{"formula": "HfTiSi6O16", "sg": "C2, No. 5", "xc": "MACE-MPA-0 (machine-learned potential)", "volume of the conventional unit cell [Å³]": 814.0, "number of formula units Z": 2}
{"formula": "LiGaSi", "sg": "P63/mmc, No. 194", "xc": "rSCAN", "volume of the conventional unit cell [Å³]": 115.9, "number of formula units Z": 2}
{"formula": "Y5AlSi5", "sg": "Cmcm, No. 63", "xc": "r2SCAN", "volume of the conventional unit cell [Å³]": 929.3, "number of atoms in the cell": 44, "volume per atom [Å³]": 21.12}
{"formula": "Ba6PtAg", "sg": "Amm2, No. 38", "xc": "PBEsol", "volume of the conventional unit cell [Å³]": 695.3, "number of formula units Z": 2, "volume per atom [Å³]": 43.46}
{"formula": "K3Mn2NiF9", "sg": "P63/mmc, No. 194", "xc": "PBE+U", "volume of the conventional unit cell [Å³]": 456.0, "number of atoms in the cell": 30}
{"formula": "MnRhNiGa", "sg": "Pmmm, No. 47", "xc": "PBEsol", "volume of the conventional unit cell (Z = 1) [Å³]": 50.78}
{"formula": "PuCo3B2", "sg": "P6/mmm, No. 191", "xc": "r2SCAN", "volume of the conventional unit cell (6 atoms) [Å³]": 64.74}
{"formula": "Na3VO4", "sg": "I-42m, No. 121", "xc": "PET-MAD-S 1.6 (machine-learned potential)", "volume of the conventional unit cell (Z = 2) [Å³]": 235.3}
{"formula": "Bi2Sb2Se3Te3", "sg": "Cm, No. 8", "xc": "PET-OMat-S+D3(BJ) (machine-learned potential)", "volume of the conventional unit cell [Å³]": 604.4, "number of formula units Z": 2}
{"formula": "SrCa3Ge2", "sg": "Pmc21", "xc": "r2SCAN", "volume of the conventional unit cell [Å³]": 351.4, "number of atoms in the cell": 12}
{"formula": "Ba9Te2Se", "sg": "C2/m, No. 12", "xc": "BEEF-vdW", "volume of the conventional unit cell (Z = 2) [Å³]": 1376}
{"formula": "ReO(CN)", "sg": "P3m1, No. 156", "xc": "r2SCAN", "volume of the conventional unit cell [Å³]": 51.48, "number of formula units Z": 1, "volume per atom [Å³]": 12.87}
{"formula": "WMo2S6", "sg": "Cm", "xc": "PET-MAD-S 1.6+D3(BJ) (machine-learned potential)", "volume of the conventional unit cell (Z = 2) [Å³]": 320.3}
{"formula": "In4HgTe3", "sg": "P2/c", "xc": "r2SCAN", "volume of the conventional unit cell [Å³]": 482.1, "number of formula units Z": 2}
{"formula": "La4P3N", "sg": "Pm-3m", "xc": "PET-OMAD-S (machine-learned potential)", "volume of the conventional unit cell [Å³]": 200.3, "number of formula units Z": 1}
{"formula": "Sc4As3Se", "sg": "Cmmm, No. 65", "xc": "PBEsol", "volume of the conventional unit cell (16 atoms) [Å³]": 316.2, "volume per atom [Å³]": 19.76}
{"formula": "Mg2V2O7", "sg": "C2/m, No. 12", "xc": "MACE-MPA-0 (machine-learned potential)", "volume of the conventional unit cell (22 atoms) [Å³]": 278.4}
{"formula": "LaFBrI", "sg": "R3m", "xc": "rVV10", "volume of the conventional unit cell (hexagonal axes) [Å³]": 351.4, "number of formula units Z": 3}
{"formula": "MgRuAgIn", "sg": "P-42m", "xc": "PBEsol", "volume of the conventional unit cell (Z = 4) [Å³]": 266.1}
{"formula": "NiMn", "sg": "P2/m", "xc": "r2SCAN", "remark": "doubtful: it relaxed to a cell whose proportions differ from the given one's by over 8%", "volume of the conventional unit cell (6 atoms) [Å³]": 74.77}
{"formula": "FeBe4Si", "sg": "F-43m, No. 216", "xc": "PBE", "volume of the conventional unit cell (Z = 4) [Å³]": 199.7}
{"formula": "K4Fe(P3O9)2·4H2O", "sg": "P-1, No. 2", "xc": "r²SCAN+U", "volume of the conventional unit cell [Å³]": 512.5, "number of atoms in the cell": 41}
{"formula": "MgAl2O4", "sg": "Imma, No. 74", "xc": "PET-OMat-S (machine-learned potential)", "volume of the conventional unit cell [Å³]": 267.8, "number of formula units Z": 4}
{"formula": "Ga2Al2SbPAs2", "sg": "Aem2, No. 39", "xc": "MACE-MPA-0 (machine-learned potential)", "volume of the conventional unit cell [Å³]": 772.0, "number of formula units Z": 4}
{"formula": "Sr2ZnBiAs", "sg": "Cmc21, No. 36", "xc": "r2SCAN", "volume of the conventional unit cell [Å³]": 622.1, "number of formula units Z": 4, "volume per atom [Å³]": 31.10}
{"formula": "Mg6S3SeTe2", "sg": "P3m1, No. 156", "xc": "PET-OMat-S (machine-learned potential)", "volume of the conventional unit cell [Å³]": 326.6, "number of atoms in the cell": 12, "volume per atom [Å³]": 27.21}
{"formula": "ScIn2AlO6", "sg": "C2/m, No. 12", "xc": "PBEsol", "volume of the conventional unit cell [Å³]": 219.9, "number of formula units Z": 2}
{"formula": "Cd2HgZnS4", "sg": "Cm, No. 8", "xc": "PBEsol", "volume of the conventional unit cell [Å³]": 375.1, "number of atoms in the cell": 16, "volume per atom [Å³]": 23.44}
{"formula": "K2TiRuF6", "sg": "Fm-3m", "xc": "r2SCAN", "remark": "doubtful", "volume of the conventional unit cell (40 atoms) [Å³]": 629.3}
{"formula": "cubic CsK2Sb", "xc": "TM", "volume of the conventional unit cell (Z = 4) [Å³]": 623.3}
{"formula": "NbSi2C3", "sg": "P3m1, No. 156", "xc": "LDA", "volume of the conventional unit cell (Z = 2) [Å³]": 136.0}
{"formula": "Ag5NiSn2", "sg": "Pmm2, No. 25", "xc": "SevenNet-l3i5 (machine-learned potential)", "volume of the conventional unit cell (Z = 1) [Å³]": 146.5}